First-principles data

Ir4 Sn3 Y2 Zn1 (P-4m2, No. 115) by r2SCAN => d_NN(Ir–Sn) 2.56 Å, d_NN(Ir–Zn) 2.61 Å, d_NN(Y–Ir) 3.25 Å
As3 In4 P1 (Pmm2, No. 25), missing As atom (VAs), 1c position, (x, y, z) = (0.5, 0, 0.25), growth chemical potentials minimizing the defect's E_form by r²SCAN+rVV10 with HSE06 band edges => formation energy in the +3 charge state with the Fermi level at the valence band maximum 1.72 eV, formation energy in the +2 charge state with the Fermi level at the valence band maximum 1.93 eV, formation energy in the +1 charge state with the Fermi level at the valence band maximum 1.74 eV, formation energy in the -1 charge state with the Fermi level at the valence band maximum 2.76 eV, formation energy in the -2 charge state with the Fermi level at the valence band maximum 4.10 eV
Cr3 Ga2 Mn1 (P4mm, No. 99) by r2SCAN => volume 13.9 Å3/atom
CrTi3Se8 (R-3m) by r²SCAN+rVV10 => formation enthalpy -1.13 eV/atom